Simulation summary

Q: What does r2SCAN give for MnIrTe (F-43m)?
A: The cell volume (12 atoms) is 233.4 Å³ and the volume per atom is 19.45 Å³.

Q: What does LAK give for SrTiO3 (strontium titanium oxide) (R-3c)?
A: The cell volume (hexagonal axes, 30 atoms) is 368.1 Å³ and the volume per atom is 12.27 Å³.